DFT results

DFT-r2SCAN run on Pd₃GaAs (palladium gallium arsenide) (space group Pmc2₁, orthorhombic) finished: arsenic 4s occupation number per atom = 1.7, band center ε_4s − EF of occupied As states = -11.40 eV, arsenic 4p occupation number per atom = 3.3, band center ε_4p − EF of occupied As states = -3.85 eV
DFT-r2SCAN run on intermetallic Cu₇Zn₂Ga₂ (space group Imm2, orthorhombic) finished: copper 3d occupation number per atom = 9.8, band center ε_3d − EF of occupied Cu states = -3.36 eV, zinc 3d occupation number per atom = 10, band center ε_3d − EF of occupied Zn states = -7.76 eV, gallium 4s occupation number per atom = 1.4, band center ε_4s − EF of occupied Ga states = -7.28 eV